Within PET-OMat-S (machine-learned potential), Ba2Pt2Zn (space group Immm) is found to have a cell volume per atom of 27 Å³/atom. Within r2SCAN+U+rVV10, FrNiCl3 (space group P63/mmc) is found to have a largest sphere-integrated spin magnetisation of 1.67 Bohr magnetons and an energy by which the best altermagnetic configuration is favored over the best non-altermagnetic one of -0.2 meV per magnetic atom. YMg$_5$Au$_2$ (space group #71) was studied in DFT (r2SCAN), where its plasma frequency equals 5.63 eV, its Fermi-surface rms average of v$_F$ equals 7.49 ×10⁵ m/s, its ρλ equals 12.1 ×10⁻¹⁶ Ω m², its lowest Drude plasma frequency equals 5.49 eV, its ħω_p (max) equals 5.86 eV and its resistivity–mean free path product along the best axis equals 11.4 ×10⁻¹⁶ Ω m². orthorhombic ordered FrI₀.₇₅Cl₀.₂₅ (space group Cmmm, no. 65) was studied in r2SCAN+rVV10, where its cell volume per atom equals 56 Å³/atom.